Calculated properties

Formula  Symmetry  Case  Method  Result
trigonal CoAuAgSn2  P3m1  (11-20) slab, d_slab = 6.5 Å  PBEsol+DMFT  electronic specific heat coefficient 17.775 mJ/(mol K²)
tetragonal La6AuIn  I4/mmm  -  r²SCAN  E above hull 90 meV per atom; energy of cohesion 4.02 eV/atom; density of states at the Fermi level 1.03 per eV per atom; bare Sommerfeld coefficient 19.44 mJ/(mol K²); density 7.36 g/cm³; formation energy with SOC -0.343 eV/atom
Nb4Mo3Ni  Pmmm  -  PBEsol+DMFT  electronic specific heat coefficient 24.104 mJ/(mol K²)
Ba3CaSb2O9  C2/c  -  r²SCAN  vibrational contribution to the entropy at 50 K 44 J/(mol K); vibrational contribution to the entropy at 100 K 125 J/(mol K); vibrational contribution to the entropy at 200 K 267 J/(mol K); vibrational contribution to the entropy at 298 K 378 J/(mol K); vibrational contribution to the entropy at 600 K 610 J/(mol K); vibrational contribution to the entropy at 1000 K 794 J/(mol K)
monoclinic CrTiSe4  P2/m  -  r2SCAN+rVV10  E above hull 25 meV per atom; energy of cohesion 4.22 eV/atom; density of states at the Fermi level 0.37 per eV per atom; bare Sommerfeld coefficient 5.22 mJ/(mol K²); density 5.45 g/cm³
CuPd4Se  C2/m  -  PBEsol+DMFT  electronic specific heat coefficient 7.788 mJ/(mol K²)
rhombohedral PuPtH6  R-3m  -  r²SCAN  E above hull 0.0 meV per atom; energy of cohesion 3.24 eV/atom; density of states at the Fermi level 0.24 per eV per atom; bare Sommerfeld coefficient 4.48 mJ/(mol K²); density 9.85 g/cm³; formation energy with SOC -0.346 eV/atom
tetragonal La2Ag4Ga3Al  P-4m2  -  r²SCAN  E above hull 60 meV per atom; energy of cohesion 3.56 eV/atom; density of states at the Fermi level 0.60 per eV per atom; bare Sommerfeld coefficient 14.1 mJ/(mol K²); density 7.42 g/cm³
tetragonal YPd5Al  P4/mmm  -  r²SCAN  E above hull 75 meV per atom; energy of cohesion 4.81 eV/atom; density of states at the Fermi level 0.28 per eV per atom; bare Sommerfeld coefficient 4.55 mJ/(mol K²); density 9.17 g/cm³
orthorhombic NiPd3  Cmmm  -  PBEsol+DMFT  electronic specific heat coefficient 20.092 mJ/(mol K²)
A15 V3Sn  Pm-3n  -1.5% biaxial strain in the (111) plane  PBEsol+DMFT  electronic specific heat coefficient 22.048 mJ/(mol K²)
trigonal Hf2VC3  P-3m1  (10-10) slab, d_slab = 5.5 Å  PBEsol+DMFT  electronic specific heat coefficient 5.544 mJ/(mol K²)
tetragonal BiGaCrO6  P42nm  -  r²SCAN  vibrational contribution to the entropy at 50 K 8.1 J/(mol K); vibrational contribution to the entropy at 100 K 35.1 J/(mol K); vibrational contribution to the entropy at 200 K 101.7 J/(mol K); vibrational contribution to the entropy at 298 K 162.9 J/(mol K); vibrational contribution to the entropy at 600 K 297.0 J/(mol K); vibrational contribution to the entropy at 1000 K 405.9 J/(mol K)
TiNbCo2  P4/mmm  -  r²SCAN  E above hull 8 meV per atom; energy of cohesion 5.40 eV/atom; density of states at the Fermi level 0.67 per eV per atom; bare Sommerfeld coefficient 6.32 mJ/(mol K²); density 7.68 g/cm³
tetragonal Pd7InSb2  I4/mmm  -  r²SCAN  E above hull 31 meV per atom; energy of cohesion 4.08 eV/atom; density of states at the Fermi level 0.29 per eV per atom; bare Sommerfeld coefficient 6.9 mJ/(mol K²); density 10.23 g/cm³; formation energy with SOC -0.455 eV/atom
monoclinic La3MgIn3  C2/m  -  r²SCAN  E above hull 35 meV per atom; energy of cohesion 3.53 eV/atom; density of states at the Fermi level 0.63 per eV per atom; bare Sommerfeld coefficient 10.36 mJ/(mol K²); density 5.97 g/cm³